{"compound": "Pb2MnWO6", "space_group": "Fm-3m", "method": "r²SCAN+U", "total spin moment per formula unit [μB]": 0.00}
{"compound": "Heusler Ni2TiGa", "space_group": "Fm-3m", "method": "vdW-DF-cx", "total spin moment per formula unit [μB]": 0.00}
{"compound": "Rh4VTi3", "space_group": "I4/mmm, #139", "method": "r²SCAN", "remark": "another spin order may be lower", "total spin moment per formula unit [μB]": 2.66}
{"compound": "Zr6Hf2KAs4Te8", "space_group": "P-3m1, #164", "method": "r²SCAN", "total spin moment per formula unit [μB]": 0.00}
{"compound": "Sr3Rh8B6", "space_group": "Fmmm", "method": "r²SCAN", "total spin moment per formula unit [μB]": 0.00}
{"compound": "LuLiC", "space_group": "P4/nmm, #129", "method": "r²SCAN", "total spin moment per formula unit [μB]": 0.00}
{"compound": "NiB2", "space_group": "Pmmn, #59", "method": "PBE", "total spin moment per formula unit [μB]": 0.00}
{"compound": "Ce2KBr8", "space_group": "P-1, #2", "method": "r²SCAN+U", "total spin moment per formula unit [μB]": 1.00}
{"compound": "Ni8C", "space_group": "C2/m", "method": "PBEsol", "remark": "the magnetic order is undecided", "total spin moment per formula unit [μB]": 3.20}
{"compound": "SnWNiBaO6", "space_group": "F-43m, #216", "method": "PBEsol", "remark": "another spin order may be lower", "total spin moment per formula unit [μB]": 2.0}
{"compound": "GeTe2O6", "space_group": "P21/c, #14", "method": "r²SCAN+rVV10", "total spin moment per formula unit [μB]": 0.00}
{"compound": "Rb3NpO4(OH)2·H2O", "space_group": "P21/c, #14", "method": "r²SCAN", "total spin moment per formula unit [μB]": 0.00}
{"compound": "Rh3La4", "space_group": "I-43d, #220", "method": "PBE", "total spin moment per formula unit [μB]": 0.00}
{"compound": "ZrZn2S4", "space_group": "P4122, #91", "method": "r²SCAN+rVV10", "total spin moment per formula unit [μB]": 0.00}
{"compound": "Pt2NiCo", "space_group": "P-1, #2", "method": "HSE06", "remark": "another spin order may be lower", "total spin moment per formula unit [μB]": 3.82}
{"compound": "In2Zn2O5", "space_group": "R3m, #160", "method": "r²SCAN", "total spin moment per formula unit [μB]": 0.00}
{"compound": "SrIF", "space_group": "R-3m", "method": "HSEsol", "total spin moment per formula unit [μB]": 0.00}
{"compound": "Ca10O25As6", "space_group": "P-6, #174", "method": "r²SCAN", "total spin moment per formula unit [μB]": 0.00}
{"compound": "CaMo2O4", "space_group": "Pnma", "method": "r²SCAN+U", "total spin moment per formula unit [μB]": 0.00}
{"compound": "VAsTe", "space_group": "Immm", "method": "MS-PBEl", "remark": "other calculations of this phase find no net moment", "total spin moment per formula unit [μB]": 1.00}
{"compound": "AlAgNiMn", "space_group": "P4mm, #99", "method": "PBE", "remark": "another spin order may be lower", "total spin moment per formula unit [μB]": 3.07}
{"compound": "NaSr3Be3B3O9F4", "space_group": "R3m, #160", "method": "r²SCAN", "total spin moment per formula unit [μB]": 0.00}
{"compound": "RbFe2O4H", "space_group": "Ama2, #40", "method": "PBE", "total spin moment per formula unit [μB]": 0.00}
{"compound": "PtMn2W", "space_group": "P4/mmm, #123", "method": "r²SCAN", "remark": "another spin order may be lower", "total spin moment per formula unit [μB]": 3.93}